DFT results

compound, space group, theory, remark, magnetic moment [μB per formula unit]
double perovskite MoMnBa2O6, Fm-3m, DFT-PBE, other calculations of this phase find no net moment, 4.52
L12 Pd3Co, -, DFT-PBE, -, 3.22
scheelite-type silver(I) perrhenate, -, DFT-r2SCAN, -, 0.00
InPt6Mn, P4/mmm, MS-B86bl, -, 4.23